* PbZn3TeSSe2 (Cm): r2SCAN conventional cell volume 413.3 Å³, number of formula units Z 2, volume per atom 25.83 Å³
* LiNbO3 (Pna21): PBEsol conventional cell volume 210.2 Å³, number of atoms in the cell 20
* SnGe2O6 (C222): PBEsol conventional cell volume 329.5 Å³, number of formula units Z 2, volume per atom 18.31 Å³
* Ta3TiV6Cu2 (R3m): PBEsol conventional cell volume (hexagonal axes, Z = 3) 511.0 Å³
* NaLi4 (I4/mmm): r2SCAN conventional cell volume (10 atoms) 242.6 Å³
* β1-NiZn (P4/mmm): PBEsol conventional cell volume 22.99 Å³, number of formula units Z 1
* Sr2CaAu (Amm2): r2SCAN+SOC conventional cell volume 318.9 Å³, number of formula units Z 2
* Cs2UTe3O12 (R-3m): r2SCAN conventional cell volume (hexagonal axes, 54 atoms) 892.6 Å³
* Sb2N2Se3F12 (P1): r2SCAN+D4 conventional cell volume (Z = 1) 303.8 Å³
* InAl2P2As (Imm2): PET-OMAD-S (machine-learned potential) conventional cell volume (12 atoms) 272.6 Å³, volume per atom 22.72 Å³
* CaSiH (R-3m): r2SCAN conventional cell volume (hexagonal axes, 18 atoms) 320.8 Å³, volume per atom 17.82 Å³
* SrPd2Ga4 (Pnma): r2SCAN conventional cell volume 534.2 Å³, number of formula units Z 4
* RbV3W6Si18N36 (P-6m2): r2SCAN conventional cell volume 814.1 Å³, number of formula units Z 1
* Ti3PtO (Pm-3m): r2SCAN conventional cell volume 67.84 Å³, number of formula units Z 1
* HfZr4N5 (R-3m): PBEsol conventional cell volume (hexagonal axes) 351.9 Å³, number of formula units Z 3
* GeBiSbTe4 (I-4m2): PBE conventional cell volume 475.9 Å³, number of formula units Z 2
* InGaNAs (R3m): SevenNet-l3i5 (machine-learned potential) conventional cell volume (hexagonal axes, Z = 3) 234.6 Å³, volume per atom 19.55 Å³
* Pd3Sb2Se2 (C2/m): PBE conventional cell volume (28 atoms) 601.5 Å³, volume per atom 21.48 Å³
* NbW3 (P4/mmm): PBEsol conventional cell volume (Z = 1) 64.23 Å³
* AlN (P63/mmc): HSE06 conventional cell volume 66.16 Å³, number of formula units Z 4, volume per atom 8.270 Å³
* TiNbSn2As2 (P4mm): PET-OMAD-S (machine-learned potential) conventional cell volume (6 atoms) 116.5 Å³
* KAgC2 (P4/mmm): MACE-MPA-0 (machine-learned potential) conventional cell volume 99.61 Å³, number of formula units Z 1
* Mn2Pd4GaSb (P4/mmm): r2SCAN conventional cell volume 124.9 Å³, number of atoms in the cell 8
* Ba2FeCrF9 (P21): PBE+U conventional cell volume (Z = 2) 409.8 Å³, volume per atom 15.76 Å³